Calculations on SrIn₂P₂ [No. 166] with r²SCAN yield a cell volume V (hexagonal axes) of 396.3 Å³ and a number of atoms in the cell of 15.